First-principles data

amorphous Cu71Zr29 / r2SCAN (remark: a learned potential made the glass) / phonon entropy S_ph (T = 300 K) 4.32 k_B per atom / zero-point vibrational energy (ZPVE) 28.4 meV per atom
amorphous Al–Zr–La–O (18.1 at.% Al, 11.7 at.% Zr, 7.9 at.% La and 62.3 at.% O) / r2SCAN+rVV10 (remark: a learned potential made the glass) / phonon entropy S_ph (T = 300 K) 2.15 k_B per atom / zero-point vibrational energy (ZPVE) 74.7 meV per atom
amorphous Sn–In–Si–Ga–O (13.2 at.% Sn, 9.7 at.% In, 7.9 at.% Si, 5 at.% Ga and 64.2 at.% O) / r2SCAN+rVV10 (remark: a learned potential made the glass) / phonon entropy S_ph (T = 300 K) 2.29 k_B per atom / zero-point vibrational energy (ZPVE) 75.5 meV per atom
amorphous Hf80La20 oxide / r2SCAN+rVV10 (remark: a learned potential made the glass) / phonon entropy S_ph (T = 300 K) 2.59 k_B per atom / zero-point vibrational energy (ZPVE) 64.0 meV per atom
amorphous GeSbTeSe (atomic ratio Ge:Sb:Te:Se = 15:12:26:47) / r2SCAN+rVV10 (remark: a learned potential made the glass) / phonon entropy S_ph (T = 300 K) 5.36 k_B per atom / zero-point vibrational energy (ZPVE) 23.4 meV per atom
amorphous Al–Pb–Si–O (26.8 at.% Al, 10.3 at.% Pb, 4.1 at.% Si and 58.8 at.% O) / r2SCAN+rVV10 (remark: a learned potential made the glass) / phonon entropy S_ph (T = 300 K) 2.20 k_B per atom / zero-point vibrational energy (ZPVE) 81.7 meV per atom
amorphous Al–Zr–Si–Hf–O (16.6 at.% Al, 10.8 at.% Zr, 5.4 at.% Si, 3.2 at.% Hf and 63.9 at.% O) / r2SCAN+rVV10 (remark: a learned potential made the glass) / phonon entropy S_ph (T = 300 K) 1.89 k_B per atom / zero-point vibrational energy (ZPVE) 83.6 meV per atom
amorphous Zn–Ge–O (32.7 at.% Zn, 11.5 at.% Ge and 55.8 at.% O) / r2SCAN+rVV10 (remark: a learned potential made the glass) / phonon entropy S_ph (T = 300 K) 2.68 k_B per atom / zero-point vibrational energy (ZPVE) 64.5 meV per atom